Calculated properties

Calculations on tetragonal Hf-Ti-Nb-Sn compound HfTiNbSn (P4mm, no. 99) (-0.8% biaxial strain parallel to (001)) with DFT (r2SCAN) yield a strain perpendicular to the (001) plane of 0.770 %.
With DFT (PBEsol), we obtain for tetragonal SmAsSe (P4/nmm, no. 129) (-1.2% biaxial strain parallel to (001)) a strain perpendicular to the (001) plane of 1.127 %.
With hybrid DFT (HSE06), we obtain for chalcopyrite ZnSnN2 (I-42d) (-1% biaxial strain in the (001) plane) a strain perpendicular to the (001) plane of 1.140 %.
Calculations on tetragonal Ir-Co-Al compound Ir5CoAl4 (P4/mmm, no. 123) (-0.5% biaxial strain parallel to (001)) with DFT (PBEsol) yield a strain perpendicular to the (001) plane of 0.651 %.